Calculated properties

At the DFT-r2SCAN level, orthorhombic Mo2NiPt (Pmm2) shows an energy above the convex hull of 41 meV/atom, an atomization energy per atom of 5.55 eV atom⁻¹, a DOS at EF of 0.73 per eV per atom, an unrenormalized Sommerfeld coefficient γ0 of 6.88 mJ/(mol K²), a density ρ of 13.08 g/cm^3 and a DFT+SOC formation energy of -0.151 eV atom⁻¹.

According to DFT-r2SCAN, orthorhombic Sr3GaAlSn2 (Imm2) has an energy above the convex hull of 0.0 meV/atom, an atomization energy per atom of 3.29 eV atom⁻¹, a DOS at EF of 0.28 per eV per atom, an unrenormalized Sommerfeld coefficient γ0 of 4.55 mJ/(mol K²), a density ρ of 4.51 g/cm^3 and a DFT+SOC formation energy of -0.672 eV atom⁻¹.

According to DFT-r2SCAN, orthorhombic Eu2VSbO7 (Ima2) has an energy above the convex hull of 13 meV/atom, an atomization energy per atom of 5.58 eV atom⁻¹, a DOS at EF of 0.92 per eV per atom, an unrenormalized Sommerfeld coefficient γ0 of 23.8 mJ/(mol K²), a density ρ of 7.03 g/cm^3 and a DFT+SOC formation energy of -2.721 eV atom⁻¹.

At the DFT-r2SCAN level, Nb2VRh (Ama2) shows an energy above the convex hull of 44 meV/atom, an atomization energy per atom of 6.03 eV atom⁻¹, a DOS at EF of 0.59 per eV per atom, an unrenormalized Sommerfeld coefficient γ0 of 5.52 mJ/(mol K²) and a density ρ of 8.88 g/cm^3.

According to r2SCAN+rVV10, rhombohedral GaSnTe (R-3m) has an energy above the convex hull of 78 meV/atom, an atomization energy per atom of 3.20 eV atom⁻¹, a DOS at EF of 0.05 per eV per atom, an unrenormalized Sommerfeld coefficient γ0 of 0.36 mJ/(mol K²), a density ρ of 5.44 g/cm^3 and a DFT+SOC formation energy of -0.197 eV atom⁻¹.

According to DFT-r2SCAN, orthorhombic Y3Zn9Al2 (Immm) has an energy above the convex hull of 8 meV/atom, an atomization energy per atom of 2.75 eV atom⁻¹, a DOS at EF of 0.38 per eV per atom, an unrenormalized Sommerfeld coefficient γ0 of 12.6 mJ/(mol K²) and a density ρ of 6.09 g/cm^3.

At the DFT-r2SCAN level, CaLaMg2Sn2 (P-3m1) shows an energy above the convex hull of 43 meV/atom, an atomization energy per atom of 3.29 eV atom⁻¹, a DOS at EF of 0.35 per eV per atom, an unrenormalized Sommerfeld coefficient γ0 of 4.92 mJ/(mol K²), a density ρ of 4.77 g/cm^3 and a DFT+SOC formation energy of -0.637 eV atom⁻¹.

According to DFT-r2SCAN, orthorhombic ZrGaSi (Cmcm) has an energy above the convex hull of 51 meV/atom, an atomization energy per atom of 5.02 eV atom⁻¹, a DOS at EF of 0.41 per eV per atom, an unrenormalized Sommerfeld coefficient γ0 of 2.85 mJ/(mol K²) and a density ρ of 6.00 g/cm^3.

According to DFT-r2SCAN, orthorhombic CaPt2Au10 (Fmmm) has an energy above the convex hull of 38 meV/atom, an atomization energy per atom of 3.87 eV atom⁻¹, a DOS at EF of 0.26 per eV per atom, an unrenormalized Sommerfeld coefficient γ0 of 7.9 mJ/(mol K²), a density ρ of 16.31 g/cm^3 and a DFT+SOC formation energy of -0.200 eV atom⁻¹.

At the DFT-r2SCAN level, tetragonal Mg6CuAg (I4/mmm) shows an energy above the convex hull of 48 meV/atom, an atomization energy per atom of 2.18 eV atom⁻¹, a DOS at EF of 0.29 per eV per atom, an unrenormalized Sommerfeld coefficient γ0 of 5.44 mJ/(mol K²) and a density ρ of 3.38 g/cm^3.

At the DFT-r2SCAN level, tetragonal NiPd3 (I4/mmm) shows an energy above the convex hull of 44 meV/atom, an atomization energy per atom of 4.22 eV atom⁻¹, a DOS at EF of 1.07 per eV per atom, an unrenormalized Sommerfeld coefficient γ0 of 10.08 mJ/(mol K²) and a density ρ of 11.2 g/cm^3.

According to DFT-r2SCAN, La3Sc7Pt4 (C2/m) has an energy above the convex hull of 80 meV/atom, an atomization energy per atom of 5.29 eV atom⁻¹, a DOS at EF of 1.07 per eV per atom, an unrenormalized Sommerfeld coefficient γ0 of 35.3 mJ/(mol K²), a density ρ of 7.62 g/cm^3 and a DFT+SOC formation energy of -0.808 eV atom⁻¹.

According to DFT-r2SCAN, Tl2MnInO6 (P1) has an energy above the convex hull of 92 meV/atom, an atomization energy per atom of 4.01 eV atom⁻¹, a DOS at EF of 0.06 per eV per atom, an unrenormalized Sommerfeld coefficient γ0 of 1.5 mJ/(mol K²), a density ρ of 8.87 g/cm^3 and a DFT+SOC formation energy of -1.311 eV atom⁻¹.

At the DFT-r2SCAN level, Sr3Ni7N4 (Immm) shows an energy above the convex hull of 34 meV/atom, an atomization energy per atom of 4.46 eV atom⁻¹, a DOS at EF of 0.35 per eV per atom, an unrenormalized Sommerfeld coefficient γ0 of 11.6 mJ/(mol K²) and a density ρ of 5.50 g/cm^3.

At the DFT-r2SCAN level, orthorhombic ordered Zr0.5Ti0.5Nb7 (Cmmm) shows an energy above the convex hull of 34 meV/atom, an atomization energy per atom of 6.24 eV atom⁻¹, a DOS at EF of 1.48 per eV per atom, an unrenormalized Sommerfeld coefficient γ0 of 27.84 mJ/(mol K²) and a density ρ of 8.20 g/cm^3.

According to DFT-r2SCAN, hexagonal YZnGe (P-6m2) has an energy above the convex hull of 25 meV/atom, an atomization energy per atom of 3.91 eV atom⁻¹, a DOS at EF of 0.38 per eV per atom, an unrenormalized Sommerfeld coefficient γ0 of 2.67 mJ/(mol K²) and a density ρ of 6.20 g/cm^3.

According to r2SCAN+rVV10, tetragonal CaLa2InN (P4/mmm) has an energy above the convex hull of 0.0 meV/atom, an atomization energy per atom of 4.65 eV atom⁻¹, a DOS at EF of 0.29 per eV per atom, an unrenormalized Sommerfeld coefficient γ0 of 3.45 mJ/(mol K²) and a density ρ of 5.75 g/cm^3.

At the DFT-r2SCAN level, hexagonal Y3Mg3IrCuAu (P-6) shows an energy above the convex hull of 0.0 meV/atom, an atomization energy per atom of 4.12 eV atom⁻¹, a DOS at EF of 0.87 per eV per atom, an unrenormalized Sommerfeld coefficient γ0 of 18.45 mJ/(mol K²), a density ρ of 6.80 g/cm^3 and a DFT+SOC formation energy of -0.574 eV atom⁻¹.

At the DFT-r2SCAN level, AgZn6Ga5 (Pmmm) shows an energy above the convex hull of 90 meV/atom, an atomization energy per atom of 2.08 eV atom⁻¹, a DOS at EF of 0.25 per eV per atom, an unrenormalized Sommerfeld coefficient γ0 of 7.2 mJ/(mol K²) and a density ρ of 7.05 g/cm^3.

At the DFT-r2SCAN level, BaAg4Zn4 (I4/m) shows an energy above the convex hull of 67 meV/atom, an atomization energy per atom of 2.27 eV atom⁻¹, a DOS at EF of 0.35 per eV per atom, an unrenormalized Sommerfeld coefficient γ0 of 7.47 mJ/(mol K²) and a density ρ of 7.23 g/cm^3.

At the DFT-r2SCAN level, orthorhombic La3Sn4 (Cmcm) shows an energy above the convex hull of 0.0 meV/atom, an atomization energy per atom of 4.41 eV atom⁻¹, a DOS at EF of 0.40 per eV per atom, an unrenormalized Sommerfeld coefficient γ0 of 6.58 mJ/(mol K²), a density ρ of 6.75 g/cm^3 and a DFT+SOC formation energy of -0.865 eV atom⁻¹.

According to DFT-r2SCAN, trigonal HfAl4C4 (P-3m1) has an energy above the convex hull of 12 meV/atom, an atomization energy per atom of 6.09 eV atom⁻¹, a DOS at EF of 0.12 per eV per atom, an unrenormalized Sommerfeld coefficient γ0 of 2.61 mJ/(mol K²), a density ρ of 5.29 g/cm^3 and a DFT+SOC formation energy of -0.407 eV atom⁻¹.

According to DFT-r2SCAN, monoclinic HfTi4Ru (C2/m) has an energy above the convex hull of 17 meV/atom, an atomization energy per atom of 5.51 eV atom⁻¹, a DOS at EF of 0.80 per eV per atom, an unrenormalized Sommerfeld coefficient γ0 of 11.40 mJ/(mol K²), a density ρ of 7.65 g/cm^3 and a DFT+SOC formation energy of -0.282 eV atom⁻¹.

According to DFT-r2SCAN, monoclinic KRhHfS3 (P2_1/m) has an energy above the convex hull of 54 meV/atom, an atomization energy per atom of 4.97 eV atom⁻¹, a DOS at EF of 0.29 per eV per atom, an unrenormalized Sommerfeld coefficient γ0 of 4.08 mJ/(mol K²), a density ρ of 5.15 g/cm^3 and a DFT+SOC formation energy of -1.377 eV atom⁻¹.